Computed values

BaGa2H2 [P-3m1], holes
functional: r2SCAN with spin–orbit coupling
remark: The undoped crystal's own electrons and holes change the coefficient by 10 μV/K or more up to 10²⁰ per cm³ at 300 K, up to 10²⁰ at 600 K and up to 10²⁰ at 900 K, and the second set's often at heavier doping and lower temperature too. Those values, of which some even have their sign reversed, hang on the overlap, and on giving electrons and holes the same relaxation time. r2SCAN can close a real gap. HSE06 gives these bands no gap
largest ratio of power factor to scattering time at 300 K: 2.4 ×10¹⁰ W/(m K² s)
largest ratio of power factor to scattering time at 600 K: 8.4 ×10¹⁰ W/(m K² s)
largest ratio of power factor to scattering time at 900 K: 18 ×10¹⁰ W/(m K² s)

hexagonal Ti4ZnGeN2 [P-6m2, no. 187]
functional: r2SCAN
unsigned quadrupole coupling constant (QCC) of Ge: 93.1 MHz
highest Ge NQR frequency: 15.5 MHz
zz component of the N electric-field-gradient tensor in its principal axis system: 0.07 ×10²¹ V/m²
quadrupole asymmetry parameter for nitrogen: 0.00
unsigned quadrupole coupling constant (QCC) of N: 0.035 MHz
highest N NQR frequency: 0.026 MHz

NiCu [P63/mmc]
functional: r2SCAN
u_rms,∥c(Ni, 298 K): 0.069 Å
298 K rms displacement ⟨u_⊥c²⟩^(1/2) of nickel atoms: 0.070 Å
u_rms,∥c(Cu, 298 K): 0.072 Å
298 K rms displacement ⟨u_⊥c²⟩^(1/2) of copper atoms: 0.070 Å

C5H4LiNO3S [P-1]
functional: r2SCAN+rVV10 shifted to the HSE06 gap
refractive index (589 nm, 26° from c): 1.54
RI at 589 nm (vibration direction 43° from b): 1.83
n (λ = 589 nm, E at 29° to a): 1.84

LiBa2PtO6 [P4/mmm], P4/mmm order with 33% unlike pairs
functional: r2SCAN
density: 7.121 g/cm3
nearest-neighbor distance averaged over all atoms: 2.124 Å

monoclinic Hf2Se3S3 [Pm, no. 6]
functional: r2SCAN and r2SCAN+rVV10
largest component of the Pockels tensor: 5.01 pm/V
(n³r)_max: 123 pm/V
maximum electro-optic figure of merit n³r/ε (ε along the field): 12.5 pm/V

orthorhombic Pd5Zn [Cmmm, no. 65]
functional: r2SCAN
R(450 nm): 62 %
R(550 nm): 66 %
R(633 nm): 69 %
R(650 nm): 70 %

rutile titanium dioxide [P42/mnm, no. 136], Pt-on-Ti substitution, optimal growth conditions for forming the defect
functional: r2SCAN with HSE06 band edges
defect formation energy ΔH_D,q (q = +1, E_F = E_V): -0.32 eV
defect formation energy ΔH_D,q (q = 0, E_F = E_V): 0.47 eV
defect formation energy ΔH_D,q (q = -1, E_F = E_V): 3.17 eV
defect formation energy ΔH_D,q (q = -2, E_F = E_V): 6.04 eV

cubic LiIn2GaF6 [Fm-3m, no. 225]
functional: r2SCAN
ΔE_f: -2.49 eV per atom

Pd5ZnAl4 [P4/mmm]
functional: r2SCAN
remark: metallic, and in good metals electrons carry most of the heat
electronic contribution to the thermal conductivity at 300 K (Wiedemann–Franz law): 82 W m⁻¹ K⁻¹
bulk-to-shear modulus ratio: 3.17
compressional wave velocity: 5.37 km/s
transverse sound velocity: 2.53 km/s
average sound speed v_avg: 2.85 km/s
Debye temperature: 351 K
theoretical minimum κ_L: 0.99 W m⁻¹ K⁻¹

orthorhombic Co2(TeO3)F2 [Pnma, no. 62]
functional: r2SCAN+U
bulk modulus B_0: 81 GPa

ScRh3(100) deposited on PrSF(001)
functional: r2SCAN+rVV10
remark: this method failed a lab check: work of separation
W_sep: 3.04 J/m²